When PuCs2Br5Cl [I4mm] is calculated with r2SCAN+rVV10, the ΔE_hull is 18 meV atom⁻¹, the E_coh is 3.52 eV/atom and the mass density is 4.87 g/cc.

When SnAu3Mg [Pmmn] is calculated with r²SCAN, the unscreened free-carrier plasma energy ħω_p is 5.88 eV, the unscreened plasma energy (minimum over polarisation directions) is 5.33 eV, the energy of the lowest-lying plasmon is 11.12 eV, the negative of the ratio of the real to the imaginary part of the permittivity at 633 nm is 1.3, the solar energy absorption of an opaque layer is 23 % and the daylight transmission at 10 nm thickness is 25 %.

We ran r2SCAN with HSE06 band edges on a substitutional Si impurity at the N site in Y2C3N6 [C2/m] (4i site, fractional coordinates 0.31, 0, 0.67, in equilibrium with the competing phases the host would decompose into) (remark: further charges may be stable) and found that its defect formation energy with EF halfway between the VBM and CBM is 7.08 eV.

We ran r2SCAN+rVV10 on TaK2CsTe4 [I-42m] and found that its shortest Ta–Te bond length is 2.62 Å, its shortest K–Te bond length is 3.46 Å and its shortest Cs–Te bond length is 3.73 Å.

When Pd6CoTe [Fm-3m] is calculated with r²SCAN (remark: the magnetic order is undecided), the total magnetic moment per atom is 0.36 Bohr magnetons per atom.

We ran PBE0 on F on O's site next to a vacancy of Y in cubic Y2O3 [Ia-3] (remark: the host may rearrange around F_O–v_Y(+1)) and found that its (+/2-) thermodynamic transition level above the valence band edge is 1.98 eV.

We ran r²SCAN on the (1 0 3) surface of RuMg2Er2 [I4/mmm] (terminated by a half layer of Ru, with Er beneath) and found that its surface energy per unit area is 1.25 J m⁻².

We ran B3LYP on B8 BaO (+1.2% uniaxial deformation along [1-100]) and found that its calculated minimum direct energy gap is 4.248 eV, its strain-induced change in total energy is 0.701 meV atom⁻¹ and its uniaxial stress (tension positive) is 0.901 GPa. Experiment gives unstrained BaO (NaCl type, Fm-3m) a smallest direct gap of 3.98 eV (single crystal, 2 K, direct gap at X point).

When Mn substituting for Co (next to 4 Co and 4 Ir) in IrCo2Ga [F-43m] (1 in 16) is calculated with PET-OMat-S (machine-learned potential), the energy of substitution is -0.80 eV.

We ran GGA-PBEsol on V2Y2Ge2C [I4/mmm] and found that its mass density is 6.16 g/cc, its decomposition energy (negative if stable) is 35 meV atom⁻¹ and its electronic density of states at the Fermi level N(EF) is 0.69 per eV per atom.

We ran HSE on the (0 1 0) surface of HgCu2GeSSe3 [Cm] (t_film = 12.1 Å) and found that its calculated minimum direct energy gap is 1.245 eV.

We ran r2SCAN+D3 on braunite (Mn7SiO12) (remark: D3 may have made this false) and found that its spin contribution to the Mn magnetic moment is 4.10 μB.

When Sn3Ti5O [P63/mcm] is calculated with r²SCAN, the density of states at the Fermi level is 0.61 per eV per atom.

We ran r2SCAN+U on ZnCoTeO6 [P-31c] and found that its shortest Co–O bond length is 1.87 Å, its shortest Te–O bond length is 1.93 Å and its shortest Zn–O bond length is 2.13 Å.

When AlAuZr [P63mc] is calculated with HSE, the lowest Γ-point phonon frequency excluding acoustic modes (imaginary reported as negative) is 89.91 cm⁻¹.

When GeVO4 [Cmmm] is calculated with r2SCAN+U, the average spin moment per V atom including induced moments is 1 μB.

We ran r2SCAN + SOC on electrons as charge carriers in LiNaSe [Pnma] and found that its peak thermoelectric power factor per relaxation time at 300 K is 2.1 ×10¹⁰ W/(m K² s), its peak thermoelectric power factor per relaxation time at 600 K is 5.6 ×10¹⁰ W/(m K² s) and its peak thermoelectric power factor per relaxation time at 900 K is 10 ×10¹⁰ W/(m K² s).

When a neutral Mg interstitial in Mg2Ni3In3 [P63/mcm] (32-atom cell) is calculated with r²SCAN, the largest displacement of a host atom is 0.520 Å.

We ran r2SCAN with HSE06 band edges on the Ga vacancy in AlGa3O6 [R-3] (6c lattice site at (0, 0, 0.32) in reduced coordinates) and found that its photoluminescence linewidth at 300 K for recombination of a conduction-band electron with the defect in charge state -2 is 0.75 eV.

We ran r²SCAN on HgPuP2O8 [C2/m] and found that its magnetic moment on the plutonium atom is 3.55 μB.

We ran GGA-PBEsol on Ge7S2Se2Te3 [C2/m] and found that its E_form is -0.16 eV/atom.

We ran r²SCAN on RhPdBaGe2 [F222] and found that its V/N is 22.0 Å3/atom.

When Ru2FeW [P4/mmm] is calculated with r2SCAN + SOC, the local orbital moment on Fe for spin quantisation along the c axis is 0.060 μB and the μ_orb of Fe (spins ∥ a) is 0.055 μB.

When Zn4YCa [Imm2] is calculated with r²SCAN, the E_form is -0.39 eV/atom.

When Y5Co5In [Cmcm] is calculated with r²SCAN, the V/N is 20.6 Å3/atom.

When Sr3Fe2RuO9 [P-3m1] is calculated with r2SCAN+U, the shortest Fe–O bond length is 1.93 Å, the shortest Ru–O bond length is 1.94 Å and the shortest Sr–O bond length is 2.74 Å.

When alpha-NaFeO2-type BiKS2 is calculated with r2SCAN and r2SCAN+rVV10, the static εr is 41.0.

We ran r²SCAN on Sc3InS6 [R3] (at 600 K) and found that its wavenumber below which modes carry 50% of the heat in a polycrystal with 100 nm grains is 53 cm⁻¹ and its wavenumber below which modes carry 90% of the heat in a polycrystal with 100 nm grains is 196 cm⁻¹.

When O vacancy in YAG (Y3Al5O12) [Ia-3d] is calculated with HSE (remark: further charges may be stable), the emission bandwidth at 300 K for hole capture by a center of charge +1 is 0.83 eV.

We ran r²SCAN on CeZrTaN3 [P21/m] and found that its average Bader charge of Ce is 1.73 e, its average Bader charge of Zr is 1.99 e, its average Bader charge of Ta is 1.64 e and its average Bader charge of N is -1.79 e.

We ran r²SCAN on Cu4TlS3 [P4/mmm] and found that its shear modulus of elasticity is 18 GPa and its Young's modulus is 49 GPa.

When AuNiCs2O4 [Fdd2] is calculated with r2SCAN+U+rVV10, the ΔE_hull is 109 meV atom⁻¹, the mass density is 5.00 g/cc and the SOC-corrected formation energy is -0.997 eV/atom.